Na3NbS2Se2 (space group Cmm2) / PET-OMat-S (machine-learned potential) / unit cell volume (16 atoms): 698.2 Å³ / volume per atom: 43.64 Å³